DFT results

According to DFT (r2SCAN), Ba2RhHfO6 (Fm-3m) has a Curie point temperature of 236 K, a TMF of 303 K, a TCW of 303 K and an energy span of the magnon dispersion of 214 meV.
At the DFT (r2SCAN) level, NbRhSb (F-43m) (remark: doubtful) shows a density of states within about 0.4 eV of the Fermi energy of 0.830 states/eV per atom.